{"compound": "alpha-Ge3N4", "method": "DFT-PBEsol", "B0 [GPa]": 174, "observed": "bulk modulus 178 GPa (α)"}
{"compound": "orthorhombic IrPS", "space_group": "Pmn21, no. 31", "method": "DFT-PBE", "B0 [GPa]": 182}